Computed values

We ran r2SCAN on Er2Co12P7 (No. 174) and found that its mean Er Bader volume is 13.2 Å3, its mean Co Bader volume is 10.3 Å3 and its mean P Bader volume is 13.6 Å3. When EuCr2As2 (No. 139) is calculated with r2SCAN, the real part of the dielectric constant at a wavelength of 633 nm is 3.2 and the imaginary part of the dielectric function at 633 nm is 9.7. We ran r2SCAN on YAgSe2 (No. 12) and found that its volume per atom is 26.2 Å^3/atom. When Tl3PbNi2F9 (P-3m1) is calculated with r²SCAN+U, the heat of formation is -2.20 eV/atom. We ran r²SCAN+U on CoIrAsO6 (No. 163) (at a temperature of 600 K) and found that its cutoff frequency for 50% of the phonon heat transport is 69 1/cm and its cutoff frequency for 90% of the phonon heat transport is 183 1/cm. We ran r²SCAN+U+rVV10 on V3OF11 (No. 1) and found that its spin splitting between the valence band edges is 0.22 eV and its spin splitting between the conduction band edges is 0.09 eV. We ran HISS on a 2D sheet of BiAsSe3 (No. 160) (N = 2 layers) and found that its calculated band gap Eg is 1.11 eV. We ran r2SCAN on Fe6GaAl (No. 65) and found that its g(EF) is 0.40 per eV per atom. When orthorhombic calcium zirconate (No. 62) is calculated with r2SCAN, the electron Fröhlich parameter αe is 2.77, the electron polaron stabilization energy is 213 meV, the hole–LO-phonon Fröhlich coupling αh is 3.84, the hole polaron binding energy is 304 meV and the average longitudinal optical (LO) phonon energy is 74 meV. When CaP4O11 (Cmce) is calculated with r2SCAN, the E above hull is 0.0 meV/atom, the cohesive energy is 5.41 eV/atom and the density is 2.29 g/cm3. We ran r2SCAN on NiScS2 (No. 156) and found that its avg. Bader charge (Ni) is 0.47 e, its avg. Bader charge (Sc) is 1.79 e and its avg. Bader charge (S) is -1.13 e. When a (110) thin film of MgYPdAu (thickness of about 12 Å, with substitution of the outermost Au by Ag) is calculated with PBEsol, the D(E) averaged from about 0.2 eV below to about 0.2 eV above EF is 0.614 states/eV per atom. When Cr2CoPd9 (No. 123) is calculated with r2SCAN, the principal EFG component Vzz at the Co site is 0.96 ×10²¹ V/m², the asymmetry parameter of the electric field gradient at Co is 0.00, the magnitude of the Co quadrupole coupling constant is 9.70 MHz and the Co NQR frequency ν_NQR (highest line) is 2.08 MHz. When Zn3V2O8 (zinc orthovanadate) (No. 2) is calculated with r2SCAN, the volume per atom is 12.3 Å^3/atom. We ran TPSSh on Li3SbSe2S2 (No. 42) and found that its ΔH_mix relative to Li3SbS4 (I-42m) and Li3SbSe4 (I-42m) is 1.870 meV/atom. When Mn5VO8 (No. 12) is calculated with r²SCAN+U, the volume per atom is 11.6 Å^3/atom. We ran derived from AMSET without the carriers' screening of phonons (r²SCAN's bands fitted to HSE06's, with spin-orbit coupling), and from the phonons' Boltzmann equation (r²SCAN+rVV10) on α-tin selenide and found that its ZT_max (n-type, T = 600 K, κph scaled from 300 K) is 0.69. When Ge3O4 (No. 14) is calculated with rVV10 (remark: without LO-TO splitting), the top zone-centre optical mode is 715 1/cm. When RbSr2CoO4 (No. 63) is calculated with r²SCAN+U, the volume per atom is 17.4 Å^3/atom. We ran r²SCAN+rVV10 and r²SCAN on Ba2SeS (No. 166) and found that its vibrational frequency with the highest IR intensity is 158 1/cm, its absolute infrared intensity of the most intense band is 466 km/mol, its sum of IR intensities is 1133 km/mol and its frequency of the highest polar LO mode is 238 1/cm. When Ta4Ru3Co (I4/mmm) is calculated with PBEsol+DMFT, the highest long-lived on-site d-electron moment in the paramagnetic (PM) phase is 0.860 Bohr magnetons, the largest equal-time local magnetic moment of any d shell is 1.593 Bohr magnetons and the quasiparticle mass enhancement is 1.540. When amorphous Hf70Nb30 oxide is calculated with r²SCAN+rVV10 (remark: a learned potential made the glass; this method failed its lab check; its conductivities tend to be low), the thermal conductivity at 300 K from Allen-Feldman theory is 0.801 W/m-K and the thermal diffusivity a (T = 300 K) is 0.325 mm²/s. We ran HSE06 + SOC on holes in MgCd2Se2S (No. 36) and found that its S at carrier concentration 1e+18 cm⁻³ and T = 300 K is 545 uV/K, its S at carrier concentration 1e+19 cm⁻³ and T = 300 K is 350 uV/K, its S at carrier concentration 1e+20 cm⁻³ and T = 300 K is 175 uV/K and its S at carrier concentration 1e+21 cm⁻³ and T = 300 K is 53 uV/K. When CuV2O6 (copper metavanadate) (No. 2) is calculated with r2SCAN, the avg. Bader charge (Cu) is 1.33 e, the avg. Bader charge (V) is 2.31 e and the avg. Bader charge (O) is -0.99 e.